Computed values

| Formula | Space group | Functional | Result |
|---|---|---|---|
| N₄PbSi₂ | Cc | DFT (PBE) | conventional cell volume (28 atoms) 338.9 Å³ |
| C₂PbSi₉ | P3m1 | r2SCAN+rVV10 | conventional cell volume (Z = 1) 228.2 Å³; volume per atom 19.02 Å³ |
| wurtzite BP | - | r2SCAN meta-GGA | conventional cell volume (Z = 2) 46.69 Å³ |
| Be₅Hg₃S₇Se | P3m1 | HSE06 hybrid DFT | conventional cell volume 296.5 Å³; number of atoms in the cell 16 |
| Te₂Zr | R3̄m | optB88-vdW | conventional cell volume (hexagonal axes) 582.5 Å³; number of formula units Z 6; volume per atom 32.36 Å³ |
| MgNpO₆Ti | P3̄1c | r2SCAN meta-GGA | conventional cell volume (Z = 2) 205.0 Å³; volume per atom 11.39 Å³ |
| CN₂Na₂ | C2/m | r2SCAN meta-GGA | conventional cell volume (Z = 2) 130.5 Å³ |
| AuPt₃ | P4/mmm | EAM (force field) | conventional cell volume 64.83 Å³; number of atoms in the cell 4 |
| Ag3Mn(PO4)2 | P-1 | r2SCAN+U | conventional cell volume 170.4 Å³; number of atoms in the cell 14 |
| HfO₃Sr | R3m | SevenNet-l3i5 (machine-learned potential) | conventional cell volume (hexagonal axes, 15 atoms) 213.1 Å³; volume per atom 14.20 Å³ |
| GeN₈Si₄Sn | Pm | DFT (PBE) | conventional cell volume (14 atoms) 166.6 Å³; volume per atom 11.90 Å³ |
| CuNbS₂ | P6₃/mmc | r2SCAN meta-GGA | conventional cell volume (Z = 2) 123.7 Å³ |